Crystal  Symmetry  Case  Method  Remark  Result  expt.
NASICON-type NaSn2(PO4)3  #167  N substituting for O, Wyckoff site 36f, x = 0.02, y = 0.21, z = 0.19, optimal growth conditions for forming this defect  r²SCAN with HSE06 band edges  -  defect formation energy of the +1 charge state for EF at the valence band edge 1.64 eV; defect formation energy of the 0 charge state for EF at the valence band edge 2.78 eV; defect formation energy of the -1 charge state for EF at the valence band edge 5.49 eV  -
Cs2NiRhS4  #13  -  r²SCAN+rVV10  -  net magnetization 0.1 μB/atom  -
ZnAlAsSe  #160  -  r2SCAN  -  number of electrons in occupied 3d states per Zn atom 10; normalized first moment of the occupied Zn 3d projected density of states about the VBM -6.63 eV; number of electrons in occupied 3p states per Al atom 1.7; number of electrons in occupied 4s states per As atom 1.5; normalized first moment of the occupied As 4s projected density of states about the VBM -10.52 eV; number of electrons in occupied 4p states per As atom 4.1  -
La2Pt2CuAuZn4  #115  uniaxial strain ∥ [110]: +2.25%  mBEEF  -  mean density of states in a window of roughly ±0.2 eV centred on EF 0.537 states/eV per atom  -
P63/mmc TaS2(0001) on Fd-3m Si(111)  -  -  r²SCAN+rVV10  -  shortest interatomic distance across the interface 2.25 Å  -
Pm-3m RbGeI3(100) on P4/nmm Bi2OS2(001)  -  -  r²SCAN+rVV10 with HSE06 band edges  -  band offset VBM(RbGeI3) − VBM(Bi2OS2) 1.32 eV; band offset CBM(RbGeI3) − CBM(Bi2OS2) 0.739 eV  -
LiGdCr2O8  #119  -  r²SCAN shifted to the HSE06 gap  -  direct absorption edge (α = 1 μm⁻¹) 3.67 eV; calculated absorption edge offset above Eg 0.22 eV; direct absorption edge (α = 10 μm⁻¹) 4.12 eV; absorption coefficient at 589 nm from direct transitions 0.00 per μm; maximum theoretical PV efficiency for a 0.5-micrometer-thick absorber (direct absorption only) 0.7 %  -
ZrCo2P2  #164  (11-20) facet, film thickness 5.4 Å  HSE06  -  calculated band gap 0.0 eV  -
4H-SiC  P63mc  interstitial F next to interstitial O  HSE06  -  total spin moment for q = +1 0 μ_B; total spin moment for q = -1 0 μ_B  -
Pd4Pt2In  #12  -  r2SCAN  -  mean atomic volume 16 Å3/atom  -
CaLa2YSe4  #10  -  r²SCAN+rVV10  -  bulk modulus K 72 GPa  -
AgInSiS4  I-4  -  r2SCAN  -  powder SHG coefficient 24.0 pm/V; largest nonlinear optical coefficient d with fundamental and second harmonic polarised in the same direction 32.8 pm/V; Miller's ratio 0.279 pm/V  -
Mo2S3Te  #6  -  rVV10  -  lowest zone-center optical phonon frequency (negative if imaginary) 116.6 cm⁻¹  -
CdHg2ZnTe4  #38  -  LDA  -  E_form -0.3 eV atom⁻¹  -
Sc2O2S  #194  -  DD-r²SCANH  -  DD-r2SCANH minimum direct gap minus fundamental gap 0.64 eV  -
Hf3ZrMo6Cr2  #160  -  r2SCAN  -  E_form -0.1 eV atom⁻¹  -
B2 ErMg(100)/rock-salt protactinium nitride (100) stack  -  -  r²SCAN+rVV10  -  interfacial work of separation 2.22 J m⁻²; shortest interatomic distance across the interface 2.31 Å; Φ(ErMg) − Φ(PaN) 0.39 eV  -
Pt2Ge  P31m  Sb substituting for Pt (10-fold site), 1 in 18  BEEF-vdW  -  mean density of states in a window of roughly ±0.4 eV centred on EF 0.354 states/eV per atom  -
La5InSn3  #193  119Sn Mössbauer spectroscopy  r2SCAN  -  Sn Mössbauer isomer shift with respect to CaSnO3 or SnO2 1.93 mm/s; ΔEQ(Sn) 0.61 mm/s; EFG Vzz (Sn) -7.38 ×10²¹ V/m²; EFG asymmetry parameter η at the Sn site 0.00  -
Fr2Ag2ZrTe4  #21  -  r²SCAN+rVV10  -  electron DOS mass mde 0.66 mₑ; effective conduction band density of states (300 K) 1.3e+19 per cm³; energy difference between the first and second conduction bands 0.49 eV; effective mass of a hole (m*h) 0.91 mₑ; density-of-states mass md* for holes 0.97 mₑ; effective valence band density of states (300 K) 2.4e+19 per cm³  -
C10H17Cl3CuN4O  #2  -  r²SCAN+rVV10  -  hole eff. mass (7° from c) 12 mₑ; effective hole mass at 13 degrees from the direction perpendicular to the a–c plane 35 mₑ  -
Hf3ZrAu4Al4  Imm2  -  MACE-MPA-0 (machine-learned potential)  -  transverse elastic wave velocity in the polycrystal 2.272 km/s; Debye temperature from elastic constants 286.7 K  -
NaWO2(PO4)  P21/c  -  r2SCAN  -  energy above the convex hull 0.0 meV atom⁻¹; cohesive energy 5.65 eV atom⁻¹; density 4.84 g/cm³; formation energy E_f calculated with spin–orbit coupling (SOC) -2.372 eV atom⁻¹  -
Mg14GaAl  #38  -  r2SCAN  -  average atomic basin volume of magnesium from Bader analysis 14.1 Å³; average atomic basin volume of gallium from Bader analysis 46.6 Å³; average atomic basin volume of aluminum from Bader analysis 49.7 Å³  -
PbCu2(SeO3)2Br2  #63  -  HSE06  -  calculated band gap 2.8 eV  -
LaAgAl3  #107  -  r2SCAN  -  density of electronic states at εF 0.26 per eV per atom  -
pyrite-type CdSe2  -  -  r²SCAN+rVV10  -  E_form -0.5 eV atom⁻¹  -
Co2TiSi  Fm-3m  -  PBE+D3  -  net magnetization 0.5 μB/atom  saturation moment per atom 0.49 μB (L2_1)
a-Al2O3–crystalline AlTc interface, with 7 interfacial O atoms per nm²  -  -  r2SCAN  a learned potential made the glass; this method failed its lab check  effective workfunction Φ_eff 4.613 eV  -
SrYInCl6  P-31c  -  r²SCAN+rVV10  -  unsigned quadrupole coupling constant (QCC) of Cl 7.06 MHz; highest Cl NQR frequency 3.94 MHz  -
HoMnGe  #62  -  r2SCAN  -  shear modulus of elasticity 53.4 GPa; Young's modulus (Y) 132 GPa; Poisson ratio 0.24; density 8.30 g/cm³; bulk modulus (K) 83.5 GPa; universal anisotropy index A^U 0.61  -
amorphous Al41B32Si20Zn7 oxide  -  -  r²SCAN+rVV10  a learned potential made the glass  constant-volume specific heat (harmonic approximation, 500 K) 1.01 J/(g K); constant-volume specific heat (harmonic approximation, 600 K) 1.07 J/(g K)  -